DFT results

Compound & Space group & Functional & Result \\
\hline
hexagonal TiNbCAs & P63mc, #186 & DFT (r2SCAN) & cell volume (8 atoms) 110.2 Å³ \\
diamond-cubic Ge & Fd-3m & LAK & cell volume 194.3 Å³; number of atoms in the cell 8; volume per atom 24.29 Å³ \\